DFT results

Task: estimate the r²SCAN result for ScMgPdAu (space group F4̄3m, #216).
Answer: volume of the unit cell 281.4 Å³, number of atoms in the cell 16 and volume per atom 17.59 Å³

Q: What does LAK give for MgIn₂GeN₄ (space group I4̄2m, #121)?
A: The volume of the conventional unit cell is 223.7 Å³, the number of atoms in the cell is 16 and the volume per atom is 13.98 Å³.

Task: estimate the r²SCAN result for Al₂SnO₅ (space group Pnnm, #58).
Answer: unit-cell volume 400.0 Å³ and number of formula units Z 4

Task: estimate the PBEsol result for Sn2SiGeO8 (space group Immm).
Answer: volume of the unit cell 256.3 Å³ and number of atoms in the cell 24

Task: estimate the r2SCAN+rVV10 result for Rb₂PtI₄ (space group P4/mmm, #123).
Answer: cell volume (Z = 1) 307.1 Å³

Task: estimate the r2SCAN+U result for CaFeF₅ (space group P2₁/c, #14).
Answer: unit cell volume 397.3 Å³ and number of formula units Z 4

Q: What does r²SCAN give for AuGe₂BO₆ (space group P1, #1)?
A: The cell volume (80 atoms) is 913.6 Å³ and the volume per atom is 11.42 Å³.

Q: What does r2SCAN+rVV10 give for CdZn₃S₄ (space group R3m, #160)?
A: The unit cell volume (hexagonal axes, 24 atoms) is 495.8 Å³.

Q: What does SevenNet-0 (machine-learned potential) give for wurtzite InSb (space group P63mc)?
A: The conventional cell volume is 146.2 Å³ and the number of formula units Z is 2.

Q: What does r2SCAN+rVV10 give for Mg3O2(SeO3) (space group P21/c)?
A: The cell volume is 383.0 Å³ and the number of formula units Z is 4.

Q: What does PET-MAD-S 1.6 (machine-learned potential) give for Ta₃Nb₅ (space group P4/mmm, #123)?
A: The cell volume V is 145.8 Å³, the number of atoms in the cell is 8 and the volume per atom is 18.22 Å³.

Task: estimate the PBE+U result for GdCo₁₂Si₆ (space group R3̄m, #166).
Answer: cell volume V (hexagonal axes, Z = 3) 717.1 Å³ and volume per atom 12.58 Å³

Q: What does LDA give for Cu₃AsS₄ (space group P4̄3m, #215)?
A: The volume of the unit cell is 139.4 Å³, the number of formula units Z is 1 and the volume per atom is 17.43 Å³.

Q: What does PBE give for CoPd₂NiGe₄ (space group Pm, #6)?
A: The volume of the unit cell (Z = 1) is 119.6 Å³.

Task: estimate the LDA result for HfSiC₂ (space group P6₃mc, #186).
Answer: unit cell volume (8 atoms) 101.6 Å³

Task: estimate the r2SCAN+rVV10 result for Ta₇BiP (space group P4/nmm, #129).
Answer: volume of the conventional unit cell 333.9 Å³, number of formula units Z 2 and volume per atom 18.55 Å³

Q: What does PET-OMat-S (machine-learned potential) give for Ni5Ag3 (space group Fmmm)?
A: The volume of the unit cell (Z = 4) is 425.6 Å³.

Q: What does PET-OMat-S (machine-learned potential) give for La₃YZn₃Ga (space group R3m, #160)?
A: The conventional cell volume (hexagonal axes) is 618.1 Å³, the number of formula units Z is 3 and the volume per atom is 25.76 Å³.

Q: What does PBE give for monoclinic CuF₂?
A: The conventional cell volume (Z = 2) is 73.27 Å³.

Task: estimate the GFN1-xTB (tight binding) result for Ga₂PAs (space group P4̄m2, #115).
Answer: unit cell volume 185.8 Å³ and number of atoms in the cell 8

Task: estimate the PET-OMat-S (machine-learned potential) result for FePb4 (space group P4/mcc).
Answer: conventional cell volume 281.0 Å³, number of formula units Z 2 and volume per atom 28.10 Å³

Task: estimate the r²SCAN result for Cs₃LaAsO₃(AsO₄) (space group P3m1, #156).
Answer: unit cell volume 273.4 Å³ and number of formula units Z 1

Q: What does MACE-MPA-0 (machine-learned potential) give for HfPdIn (space group Cmcm, #63)?
A: The cell volume is 229.9 Å³ and the number of formula units Z is 4.

Task: estimate the r2SCAN+U+rVV10 result for Ni₃Mo₄O₁₅ (space group P1̄, #2).
Answer: conventional cell volume (44 atoms) 514.8 Å³ and volume per atom 11.70 Å³